Simulation summary

Formula  Space group  System  Functional  Remark  Result
K₃SiTe₃  C2/m, monoclinic  holes in the valence band  HSE06+SOC  -  Seebeck coefficient at 900 K (doping 1e+18 per cm³) 672 μV/K; Seebeck coefficient at 900 K (doping 1e+19 per cm³) 474 μV/K; Seebeck coefficient at 900 K (doping 1e+20 per cm³) 280 μV/K; Seebeck coefficient at 900 K (doping 1e+21 per cm³) 108 μV/K
Co₂Sb₂ScTa  Pmn2₁, orthorhombic  CB electrons  HSE06+SOC  -  Seebeck coefficient at 900 K (doping 1e+18 per cm³) -720 μV/K; Seebeck coefficient at 900 K (doping 1e+19 per cm³) -557 μV/K; Seebeck coefficient at 900 K (doping 1e+20 per cm³) -361 μV/K; Seebeck coefficient at 900 K (doping 1e+21 per cm³) -172 μV/K
As₂LaO₂YZn₂  P4mm, tetragonal  holes in the valence band  r2SCAN+SOC  The undoped crystal's own electrons and holes change the coefficient by 10 μV/K or more up to 10¹⁸ per cm³ at 900 K, and the second set's often at heavier doping and lower temperature too. Those values hang on the gap, and on giving electrons and holes the same relaxation time. r2SCAN usually makes a gap too narrow. HSE06 gives these bands a gap of 1.49 eV  Seebeck coefficient at 900 K (doping 1e+18 per cm³) 663 μV/K; Seebeck coefficient at 900 K (doping 1e+19 per cm³) 486 μV/K; Seebeck coefficient at 900 K (doping 1e+20 per cm³) 293 μV/K; Seebeck coefficient at 900 K (doping 1e+21 per cm³) 120 μV/K
Ca3B2S6  C2/c  holes  r2SCAN+SOC  -  Seebeck coefficient at 900 K (doping 1e+18 per cm³) 733 μV/K; Seebeck coefficient at 900 K (doping 1e+19 per cm³) 534 μV/K; Seebeck coefficient at 900 K (doping 1e+20 per cm³) 336 μV/K; Seebeck coefficient at 900 K (doping 1e+21 per cm³) 139 μV/K
Al₄GaP₅  Imm2, orthorhombic  holes in the valence band  r2SCAN+SOC  -  Seebeck coefficient at 900 K (doping 1e+18 per cm³) 721 μV/K; Seebeck coefficient at 900 K (doping 1e+19 per cm³) 522 μV/K; Seebeck coefficient at 900 K (doping 1e+20 per cm³) 326 μV/K; Seebeck coefficient at 900 K (doping 1e+21 per cm³) 143 μV/K
LiNbO3-type ZnSnO3  R3c  holes  r2SCAN+SOC  -  Seebeck coefficient at 900 K (doping 1e+18 per cm³) 869 μV/K; Seebeck coefficient at 900 K (doping 1e+19 per cm³) 671 μV/K; Seebeck coefficient at 900 K (doping 1e+20 per cm³) 472 μV/K; Seebeck coefficient at 900 K (doping 1e+21 per cm³) 275 μV/K
AlFO₃Sr₂  P4/nmm, tetragonal  holes in the valence band  r2SCAN+SOC  -  Seebeck coefficient at 900 K (doping 1e+18 per cm³) 693 μV/K; Seebeck coefficient at 900 K (doping 1e+19 per cm³) 494 μV/K; Seebeck coefficient at 900 K (doping 1e+20 per cm³) 296 μV/K; Seebeck coefficient at 900 K (doping 1e+21 per cm³) 108 μV/K
NbO₂ (niobium dioxide)  C2/m, monoclinic  CB electrons  HSE06+SOC  -  Seebeck coefficient at 900 K (doping 1e+18 per cm³) -133 μV/K; Seebeck coefficient at 900 K (doping 1e+19 per cm³) -143 μV/K; Seebeck coefficient at 900 K (doping 1e+20 per cm³) -204 μV/K; Seebeck coefficient at 900 K (doping 1e+21 per cm³) -122 μV/K
CuO₃Ta  Pnma, orthorhombic  holes in the valence band  HSE06+SOC  The holes are so heavy that they may hop rather than move in bands, which the calculation assumes  Seebeck coefficient at 900 K (doping 1e+18 per cm³) 878 μV/K; Seebeck coefficient at 900 K (doping 1e+19 per cm³) 680 μV/K; Seebeck coefficient at 900 K (doping 1e+20 per cm³) 482 μV/K; Seebeck coefficient at 900 K (doping 1e+21 per cm³) 283 μV/K
anti-Ruddlesden-Popper Ba₄Bi₂O  -  holes in the valence band  HSE06+SOC  -  Seebeck coefficient at 900 K (doping 1e+18 per cm³) 153 μV/K; Seebeck coefficient at 900 K (doping 1e+19 per cm³) 294 μV/K; Seebeck coefficient at 900 K (doping 1e+20 per cm³) 137 μV/K; Seebeck coefficient at 900 K (doping 1e+21 per cm³) 54 μV/K
AlN (aluminum nitride)  F4̄3m, cubic  CB electrons  HSE06+SOC  -  Seebeck coefficient at 900 K (doping 1e+18 per cm³) -603 μV/K; Seebeck coefficient at 900 K (doping 1e+19 per cm³) -406 μV/K; Seebeck coefficient at 900 K (doping 1e+20 per cm³) -215 μV/K; Seebeck coefficient at 900 K (doping 1e+21 per cm³) -70 μV/K
CaHfGe2O7  C2  electrons  r2SCAN+SOC  -  Seebeck coefficient at 900 K (doping 1e+18 per cm³) -539 μV/K; Seebeck coefficient at 900 K (doping 1e+19 per cm³) -342 μV/K; Seebeck coefficient at 900 K (doping 1e+20 per cm³) -160 μV/K
Bi2OS2  P4/nmm  electrons  r2SCAN+SOC  The undoped crystal's own electrons and holes change the coefficient by 10 μV/K or more up to 10¹⁸ per cm³ at 600 K and up to 10¹⁹ at 900 K, and the second set's often at heavier doping and lower temperature too. Those values hang on the gap, and on giving electrons and holes the same relaxation time. r2SCAN usually makes a gap too narrow. HSE06 gives these bands a gap of 0.64 eV  Seebeck coefficient at 900 K (doping 1e+18 per cm³) -89 μV/K; Seebeck coefficient at 900 K (doping 1e+19 per cm³) -261 μV/K; Seebeck coefficient at 900 K (doping 1e+20 per cm³) -186 μV/K; Seebeck coefficient at 900 K (doping 1e+21 per cm³) -69 μV/K
YAg2SbS4  P2/m  holes  HSE06+SOC  -  Seebeck coefficient at 900 K (doping 1e+18 per cm³) 506 μV/K; Seebeck coefficient at 900 K (doping 1e+19 per cm³) 432 μV/K; Seebeck coefficient at 900 K (doping 1e+20 per cm³) 257 μV/K; Seebeck coefficient at 900 K (doping 1e+21 per cm³) 106 μV/K
As₄Si₂Sr₃  C2/c, monoclinic  holes in the valence band  r2SCAN+SOC  The undoped crystal's own electrons and holes change the coefficient by 10 μV/K or more up to 10¹⁸ per cm³ at 900 K, and the second set's often at heavier doping and lower temperature too. Those values hang on the gap, and on giving electrons and holes the same relaxation time. r2SCAN usually makes a gap too narrow. HSE06 gives these bands a gap of 1.47 eV  Seebeck coefficient at 900 K (doping 1e+18 per cm³) 668 μV/K; Seebeck coefficient at 900 K (doping 1e+19 per cm³) 520 μV/K; Seebeck coefficient at 900 K (doping 1e+20 per cm³) 324 μV/K; Seebeck coefficient at 900 K (doping 1e+21 per cm³) 139 μV/K
Cu2MgSiSe2S2  C2  electrons  r2SCAN+SOC  -  Seebeck coefficient at 900 K (doping 1e+18 per cm³) -468 μV/K; Seebeck coefficient at 900 K (doping 1e+19 per cm³) -278 μV/K; Seebeck coefficient at 900 K (doping 1e+20 per cm³) -145 μV/K